DFT results

MACE-MPA-0 (machine-learned potential) gives LiO2I (C2/c) a unit cell volume of 224.5 Å³ and a number of formula units Z of 4.

DFT-r2SCAN predicts that Sc2GeS (R-3m) has a unit-cell volume (hexagonal axes) of 233.7 Å³ and a number of formula units Z of 3.

DFT-HSE06 predicts that FeSi5 (I4/mcm) has a conventional cell volume (24 atoms) of 306.5 Å³.

DFT-r2SCAN predicts that AlGaSc2O6 (Cm) has a unit cell volume of 220.4 Å³ and a number of atoms in the cell of 20.

DFT-r2SCAN predicts that HgSrAsH (P3m1) has a cell volume of 85.78 Å³ and a number of atoms in the cell of 4.

DFT-PBEsol gives diniobium pentoxide (Nb2O5) (Pbam) a unit-cell volume (14 atoms) of 241.0 Å³.

r2SCAN+D3 gives monoclinic CuO (C2/c) a unit cell volume (Z = 4) of 85.04 Å³.

DFT-r2SCAN gives Co2CaSiGe (I4mm) a unit cell volume (10 atoms) of 153.6 Å³.